DFT results

Nb9Se in #83; r2SCAN+rVV10; net moment per formula unit 0.00 μB
MnInCr4S8 in #216; DFT-r2SCAN; total spin moment per formula unit 7.7 μB
NiAlSi in #189; DFT-r2SCAN; total spin moment 0.00 μB per formula unit
DyNi2Si2 in I4/mmm; DFT-PBEsol (remark: other calculations of this phase find no net moment); net magnetic moment 4.88 μB/formula unit
MgCoCuO3 in #31; DFT-HSE06 (remark: doubtful; another spin order may be lower); total spin moment per formula unit 4.00 μB
Th2Co15Zn2 in R-3m; DFT-r2SCAN; net magnetic moment 22.49 μB/formula unit
CaAlO2 in #14; DFT-r2SCAN; net magnetic moment 0.00 μB/formula unit
CrMn2Pt in #123; DFT-r2SCAN (remark: doubtful: it relaxed to a cell whose proportions differ from the given one's by over 8%); total spin moment 12.23 μB/formula unit
CeFeBr6 in #162; r2SCAN+U+rVV10; net magnetic moment 0.00 μB/formula unit
KNaCaH4 in P4/nmm; DFT-r2SCAN; total magnetic moment 0.00 μB/formula unit
MnCo2InN in #123; vdW-DF2; total magnetic moment 3.42 μB/formula unit
GaN in Pm-3n; DFT-HSE06; net magnetic moment 0.00 μB/formula unit